Simulation summary

| formula | symmetry | theory | E_hull [meV/atom] | crystal binding energy relative to isolated atoms [eV atom⁻¹] | crystallographic density Dx [g/cm³] | formation energy E_f calculated with spin–orbit coupling (SOC) [eV atom⁻¹] | experiment |
|---|---|---|---|---|---|---|---|
| monoclinic GeSbSe | C2/m | r²SCAN+rVV10 | 66 | 3.28 | 5.34 | -0.094 | - |
| tetragonal Hg₂SnSe₄ | I4̄2m | r²SCAN+rVV10 | 27 | 2.56 | 6.85 | -0.315 | Hg2SnSe4 (thiogallate (defect chalcopyrite), I-4): density 7.03 g/cm³ |